Compound, Space group, System, Theory, Result
C14 MgCo2, P63/mmc, -, r2SCAN meta-GGA, "middle principal plasma frequency normalised by the highest 1; total solar absorptance of a smooth, flat surface 29 %; daylight transmittance at a film thickness of 10 nm 24 %; −ε_1/ε_2 at 633 nm 0.54; 633 nm reflectivity 63 %; polarised reflectance contrast ΔR at 633 nm 4 points"
Cu₂ZnSn₀.₁₂₅Ge₀.₈₇₅S₄, No. 31, randomly substituted solid solution, HSE06 hybrid DFT, theoretical band gap E_g 1.7 eV
VRe2O9, Cmc21, -, r2SCAN+U+rVV10, shortest V–O distance 1.57 Å; shortest Re–O distance 1.70 Å
orthorhombic Ge1 Ho1 Pd1, No. 44, -, r2SCAN meta-GGA, average QTAIM charge of Ho 1.64 e; average QTAIM charge of Pd -1.00 e; average QTAIM charge of Ge -0.64 e
trigonal Ba3 Ca1 O9 Ru2(01-12), No. 164, "terminated by half a plane of O, with BaRu beneath", r2SCAN meta-GGA, outward relaxation of surface O atoms relative to the slab center 0.45 Å
tetragonal As1 Ge1 Te2 Zr2, No. 115, -, M06-SX, DOS within ~0.2 eV of E_F 0.209 states/eV per atom
triclinic Ag16 Cu8 P7 Pd1 Se32, No. 1, -, r2SCAN meta-GGA, shear modulus μ 13 GPa; elastic modulus (E) 35 GPa
tetragonal La1 Mg1 Sr2, No. 99, -, r2SCAN meta-GGA, bare plasma frequency ω_pl 1.76 eV; root mean square (RMS) electron velocity on the Fermi surface 2.50 ×10⁵ m/s; electrical resistivity times electron MFP 46.4 ×10⁻¹⁶ Ω m²; lowest free-carrier plasma energy 0.76 eV; maximum Drude plasma frequency 2.08 eV; ρλ product along the best axis 34.2 ×10⁻¹⁶ Ω m²
trigonal S4 Se2 Ta1 W2, No. 156, -, rev-vdW-DF2, density 7.777 g/cm3; mean NN distance 2.480 Å; lattice parameter a 3.257 Å; mean distance between the tungsten site and the 6 closest atoms 2.435 Å
Co3NiRh4, I4/mmm, -, r2SCAN meta-GGA, cobalt 3d occupation number per atom 7.6; E_F-referenced center of mass of the occupied Co 3d partial DOS -3.01 eV; nickel 3d occupation number per atom 8.7; E_F-referenced center of mass of the occupied Ni 3d partial DOS -2.08 eV; rhodium 4d occupation number per atom 8.3; E_F-referenced center of mass of the occupied Rh 4d partial DOS -2.94 eV
orthorhombic In1 Mg2 N4 P1, No. 31, 600 K, r2SCAN meta-GGA, lattice thermal conductivity κ_L 13 W/m·K; isotope-pure lattice thermal conductivity (LTC) 13 W/m·K; phonon thermal conductivity κ_ph in grains of size 100 nm 6.1 W/m·K; thermal diffusivity due to phonons 4.1 mm²/s; C_V per unit volume 3.07 MJ/(m³ K); heat-capacity-weighted anharmonic linewidth (% of frequency) 1.4
tetragonal Ag1 Pd4 Sc5, No. 123, -, r2SCAN meta-GGA, lightness in the CIE L*a*b* color space 70; CIE a* 9; b* coordinate in CIELAB colour space 23; chroma in the CIE L*a*b* colour space 25